First-principles data

Y5Ge3 (P63/mcm) by anisotropic Eliashberg theory in r2SCAN => T_c (anisotropic Eliashberg, r2SCAN, any SOC correction included) 0.0 K
ZrNb13N (P4/mmm), spin-orbit: if heavy by anisotropic Eliashberg theory in r2SCAN => T_c (anisotropic Eliashberg, r2SCAN, any SOC correction included) 16.5 K
Li5Ba3Cu2 (P4/mbm) by anisotropic Eliashberg theory in r2SCAN => T_c (anisotropic Eliashberg, r2SCAN, any SOC correction included) 0.0 K
LaAg2Zn3 (P6/mmm) by anisotropic Eliashberg theory in r2SCAN => T_c (anisotropic Eliashberg, r2SCAN, any SOC correction included) 1.8 K
TiNb2Cu (P4/nmm) by anisotropic Eliashberg theory in r2SCAN => T_c (anisotropic Eliashberg, r2SCAN, any SOC correction included) 10.9 K
La6MgIn (Fm-3m), spin-orbit: if heavy by anisotropic Eliashberg theory in r2SCAN => T_c (anisotropic Eliashberg, r2SCAN, any SOC correction included) 8.6 K
RhGa8 (I4/mcm), spin-orbit: if heavy by anisotropic Eliashberg theory in r2SCAN => T_c (anisotropic Eliashberg, r2SCAN, any SOC correction included) 5.0 K